We ran r²SCAN+rVV10 on As1 Cl6 Cs1 Sr1 [P312] and found that its ΔHf is -1.8 eV atom⁻¹. We ran vdW-DF3-opt2 on C15 RbBi₂ and found that its ΔHf is -0.4 eV atom⁻¹.